DFT-r2SCAN gives BaCaTi<sub>2</sub>O<sub>6</sub> (space group R3, #146) (remark: without LO-TO splitting) a top zone-centre optical mode of 813 1/cm.